r2SCAN+rVV10 gives Na2ScNpTe4 (P2/m) a largest on-site spin moment (sphere-integrated) of 3.80 μB.
r2SCAN with HSE06 band edges predicts that ZrGe on 4H-SiC(0001) (remark: this method failed its lab check) has an electron Schottky barrier of 1.19 eV and a hole Schottky barrier of 1.94 eV.
r2SCAN meta-GGA predicts that Ca5Ag4Zn (P4/mmm) has a N(E_F) of 0.81 per eV per atom.
DFT (PBEsol) gives neutral antisite strontium on the tantalum sublattice (Sr_Ta) in 6H hexagonal perovskite Ba3SrTa2O9 (30-atom simulation cell) a total spin magnetic moment of the cell of 3 μB and a maximum atom-resolved spin moment of 0.536 μB.
r2SCAN+rVV10 gives SrBi2Se4 (R-3m) a K of 33.8 GPa.
r2SCAN meta-GGA gives interstitial sodium (Na_i) in melt-quenched amorphous Si36.36N18.18O45.45 (at.%) (averaged over sites, E_F = E_VBM, μ_Na from bcc Na) (remark: the same calculation in HSE06 failed its lab check in oxides; a learned potential made the glass) a formation energy for q = +1 of -3.53 eV and a formation energy for q = 0 of -0.18 eV.
r2SCAN meta-GGA predicts that interstitial N next to interstitial O in 4H-SiC (P63mc) (remark: N_i–O_i can rearrange into a lower defect; N_i can rearrange into a lower defect) has a pair binding energy for N_i^{•} + O_i^{•} ⇌ (N_i–O_i)^{••} (positive means attraction) of 2.02 eV and a pair binding energy for N_i′ + O_i^{×} ⇌ (N_i–O_i)′ (positive means attraction) of 1.91 eV.
r2SCAN+rVV10 predicts that triclinic C28H24Cl2CuN16O8 (P-1, no. 2) has an EFG V_zz (Cu) of -10.5 ×10²¹ V/m², a copper electric field gradient (EFG) asymmetry parameter of 0.14, a magnitude of the Cu quadrupole coupling constant of 56.0 MHz, a highest Cu NQR frequency of 28.1 MHz, an EFG V_zz (Cl) of 0.75 ×10²¹ V/m² and a chlorine electric field gradient (EFG) asymmetry parameter of 0.51.
r2SCAN meta-GGA gives CaNiGe (P4/nmm) a ħω_p,a of 4.8 eV and a plasma energy along the c axis of 2.8 eV.
HSE06 hybrid DFT predicts that monoclinic Al2VCl8 (C2/c, no. 15) has a theoretical smallest direct band-gap energy E_g,dir of 4.62 eV.
r2SCAN shifted to the HSE06 gap predicts that trigonal K2LiCoH6 (P-3m1, no. 164) has a refractive index at 589 nm (E ⊥ c) of 1.68 and an index of refraction for c-polarized light (589 nm) of 1.73.
r2SCAN+U+rVV10 gives the (02-1) surface of CaTi4O8 (P-1) a surface formation energy of 1.0 J m⁻².
HSE12s gives W2MoCo2Ni7 (C2/m) (-4.5% biaxial strain in the (010) plane, other dimensions held) a DOS within ~0.4 eV of E_F of 0.566 states/eV per atom.
r2SCAN+U predicts that MgTaV2O6 (P1) has a C11 of 288 GPa, a C12 of 125 GPa, a C13 of 127 GPa, a C22 of 274 GPa, a C23 of 125 GPa and a C33 of 285 GPa.
rVV10 predicts that Te2O2I7F (P1) has a density ρ of 4.515 g/cm^3, an average distance from each atom to its closest neighbor of 2.490 angstrom, a unit cell dimension a of 7.885 angstrom, a cell parameter along the c axis of 8.203 angstrom and an average first-shell bond length around the F site of 1.949 angstrom.
r2SCAN meta-GGA gives monoclinic Eu2Zn2As3 (C2/m, no. 12) a C44 of 47.2 GPa, a C55 of 39.4 GPa, a C66 of 34.3 GPa, a C15 of -8.1 GPa, a C25 of 4.2 GPa and a C35 of -5.5 GPa.
r2SCAN meta-GGA predicts that Hf2Rh3 (C2/m) has an average QTAIM atomic volume of Hf of 12.5 Å3 and an average QTAIM atomic volume of Rh of 18.9 Å3.
r2SCAN meta-GGA gives monoclinic Na3CeSn2S6 (C2/m, no. 12) a volume of 23 Å^3/atom.
r2SCAN+U gives BiNiSbO6 (P42nm) an rms thermal displacement of Bi atoms parallel to c at 298 K of 0.050 angstrom, a √⟨u_⊥c²⟩ of Bi at 298 K of 0.060 angstrom, an rms thermal displacement of Ni atoms parallel to c at 298 K of 0.057 angstrom, a √⟨u_⊥c²⟩ of Ni at 298 K of 0.069 angstrom, an rms thermal displacement of Sb atoms parallel to c at 298 K of 0.050 angstrom and a √⟨u_⊥c²⟩ of Sb at 298 K of 0.058 angstrom.
r2SCAN+SOC predicts that SrGa2Te4 (I422) (remark: The undoped crystal's own electrons and holes change the coefficient by 10 μV/K or more up to 10¹⁸ per cm³ at 600 K and up to 10¹⁹ at 900 K, and the second set's often at heavier doping and lower temperature too. Those values, of which some even have their sign reversed, hang on the gap, and on giving electrons and holes the same relaxation time. r2SCAN usually makes a gap too narrow. HSE06 gives these bands a gap of 0.71 eV) has an undoped Seebeck coefficient at 300 K in the density-of-states scattering model of -592 μV K⁻¹, an undoped Seebeck coefficient at 600 K in the density-of-states scattering model of -357 μV K⁻¹ and an undoped Seebeck coefficient at 900 K in the density-of-states scattering model of -262 μV K⁻¹.
r2SCAN meta-GGA predicts that monoclinic TbB3O6 (C2/c, no. 15) has a C44 of 102 GPa, a C55 of 99.9 GPa, a C66 of 37.7 GPa, a C15 of 39.6 GPa, a C25 of 29.3 GPa and a C35 of 43.3 GPa.
vdW-DF2 predicts that hexagonal Ca2HgCuP2 (P-6m2, no. 187) (remark: doubtful: it relaxed to a cell whose proportions differ from the given one's by over 8%; without LO-TO splitting) has a top zone-centre optical mode of 219 cm⁻¹.
r2SCAN+rVV10 predicts that a LiAlGe(110) [F-43m]/Cu2O(110) [Pn-3m] stack has a closest atomic contact across the interface of 1.82 angstrom.
DFT (PBEsol) predicts that tetragonal Nb6MoPd (I4/mmm, no. 139) has a ΔE_f of -0.1 eV atom⁻¹.
r2SCAN meta-GGA gives orthorhombic La2Rh2Sn (Immm, no. 71) a volume of 23 Å^3/atom.
HSE06 hybrid DFT predicts that rhombohedral MgZrO3 (R-3, no. 148) has a theoretical bandgap energy of 6.3 eV.
r2SCAN+D3(BJ) predicts that a neutral vacancy on the tellurium sublattice (V_Te) in monoclinic Pt3S4Te2 (C2/m, no. 12) (vs. pure elements, 27 atoms/cell) has a defect formation enthalpy ΔH_f of 2.0 eV.
r2SCAN+rVV10 gives amorphous Al37Si34La29 oxide (remark: a learned potential made the glass) a mean Born effective charge (BEC) on aluminum atoms of 2.76 e, a mean Born effective charge (BEC) on lanthanum atoms of 3.97 e, a mean Born effective charge (BEC) on oxygen atoms of -1.95 e and a mean Born effective charge (BEC) on silicon atoms of 3.19 e.
r2SCAN+rVV10 predicts that monoclinic Tl3TmSc2Se6 (C2/m, no. 12) has a ΔE_f of -1.5 eV atom⁻¹.
HSE06 hybrid DFT gives monoclinic NaO3 (P21, no. 4) (remark: doubtful: it relaxed to a cell whose proportions differ from the given one's by over 8%) a theoretical bandgap energy of 0.0 eV.
r2SCAN meta-GGA predicts that hexagonal Sc8CoZn3 (P63mc, no. 186) has a theoretical bandgap energy of 0.0 eV.
rVV10 gives orthorhombic LuScTe2BrCl (Pmm2, no. 25) ((001)-plane biaxial strain: -1.5%) (remark: without LO-TO splitting) a top zone-centre optical mode of 266 cm⁻¹.